Compound & Space group & Functional & Total magnetic moment [μB/formula unit] \\
\hline
Lu$_2$AsI$_2$ & No. 166 & optB86b-vdW & 0.00 \\